PET-MAD-S 1.6 (machine-learned potential) predicts that Sr2Ca2AsS2Cl (space group Imm2) has a cell volume V of 427.7 Å³, a number of formula units Z of 2 and a volume per atom of 26.73 Å³. PBEsol predicts that Al$_5$Si (space group Cmmm, orthorhombic) has a cell volume V (Z = 2) of 189.3 Å³.